Computed values

| Crystal | Space group | Functional | Remark | Heat of formation [eV/atom] |
|---|---|---|---|---|
| MgRuPtAl | F-43m, no. 216 | HSE | doubtful: it includes the strain energy of another functional's geometry | -0.9 |